Simulation summary

| Crystal | Space group | Case | Functional | Remark | Result |
|---|---|---|---|---|---|
| orthorhombic C$_3$H$_7$CdCl$_2$NO$_2$ | No. 33 | - | r2SCAN+rVV10 shifted to the HSE06 gap | - | refractive index at long wavelengths 1.71; electronic permittivity 2.94; refractive index at 589 nm 1.74; birefringence at long wavelengths 0.075; birefringence at 589 nm 0.081; Abbe number 47 |
| rhombohedral Ni$_3$Te$_4$ | No. 166 | at 15 GPa | r²SCAN | - | lattice constant a 3.632 Å; lattice constant c 32.64 Å; density 9.170 g/cm³; mean distance to the nearest neighbour 2.508 Å; shortest distance from Te to its first shell of neighbours 2.470 Å; longest distance from Te to its first shell of neighbours 2.579 Å |
| trigonal RbNi$_2$Te$_3$ | No. 164 | - | r2SCAN+rVV10 | - | theoretical band gap 0.23 eV |
| rhombohedral CuNbO$_3$ | No. 167 | - | r²SCAN | has imaginary modes; without LO-TO splitting | highest zone-center phonon 792 cm-1 |
| TaW2B6 | R-3m | - | r²SCAN | - | density 12.67 g/cm³; mean distance to the nearest neighbour 1.947 Å; lattice constant a 5.297 Å; lattice constant c 9.930 Å; mean distance from Ta to its 12 nearest neighbours 2.430 Å; mean distance from W to its 12 nearest neighbours 2.418 Å |
| monoclinic Li$_4$Ni(AsO$_4$)$_2$ | No. 14 | - | Boltzmann equation in r2SCAN+U | - | share of the lattice thermal conductivity that is tunnelling between modes at 300 K by the Boltzmann equation in r2SCAN+U 24.00 %; mean width of the phonons, as a share of their frequency, in r2SCAN+U at 300 K 2.5 % |
| trigonal YScAu$_2$Ge$_2$ | No. 156 | - | r²SCAN | - | shear modulus 50.8 GPa; Young's modulus 132 GPa; Poisson ratio 0.29; density 9.42 g/cm³; hydrostatic bulk modulus 104 GPa; universal anisotropy index 0.22 |
| tetragonal TiPd$_2$ (001) surface | No. 139 | Pd-terminated, with Ti beneath | r²SCAN | - | outer atoms move out from slab middle (Pd) -0.01 Å |